{"formula": "Co₇Pd", "sg": "P6̄m2", "case": "+0.5% biaxial strain in the (10-10) plane", "xc": "PBEsol+DMFT", "electronic heat capacity coefficient γ [mJ/(mol K²)]": 137.36}
{"formula": "ZnInF3", "sg": "Pm-3m", "xc": "DFT-r2SCAN", "vibrational entropy (50 K) [J/(mol K)]": 29.0, "vibrational entropy (100 K) [J/(mol K)]": 71.0, "vibrational entropy (200 K) [J/(mol K)]": 136.0, "vibrational entropy (298 K) [J/(mol K)]": 180.5, "vibrational entropy (600 K) [J/(mol K)]": 264.5, "vibrational entropy (1000 K) [J/(mol K)]": 327.5}
{"formula": "RhCo₇", "sg": "Fm3̄m", "case": "+3% biaxial strain in the (001) plane", "xc": "PBEsol+DMFT", "electronic heat capacity coefficient γ [mJ/(mol K²)]": 117.68}
{"formula": "cubic pyrochlore yttrium digermanate (Y2Ge2O7)", "xc": "a learned potential, harmonic, at constant volume, without any electrons' part, on a structure that the potential relaxed and DFT didn't", "harmonic heat capacity at 298 K by a learned potential [J/(mol K)]": 199}